Simulation summary

Formula & Symmetry & Theory & Remark & Result \\
\hline
LaSc2NC2 & No. 164 & WC & - & cell volume V (6 atoms) 85.11 Å³ \\
Na2PdP & No. 160 & DFT (PBEsol) & - & volume of the conventional unit cell (hexagonal axes, 12 atoms) 229.9 Å³ \\
Zr2Fe3Ge & P63/mmc & DFT (r2SCAN) & doubtful & unit-cell volume (12 atoms) 181.0 Å³; volume per atom 15.08 Å³ \\
InPbAl4 & No. 10 & DFT (PBE) & - & volume of the conventional unit cell (6 atoms) 130.5 Å³ \\
MgSb2 & No. 33 & MS2 & - & unit cell volume (12 atoms) 430.4 Å³ \\
CaLaCuGe3 & No. 69 & DFT (r2SCAN) & - & unit-cell volume 1058 Å³; number of formula units Z 8 \\
Co2NiSi3 & P-3m1 & DFT (PBE) & - & cell volume 65.38 Å³; number of atoms in the cell 6 \\
C2H3P5O2 & No. 19 & DFT-LDA & - & conventional cell volume (Z = 4) 681.7 Å³ \\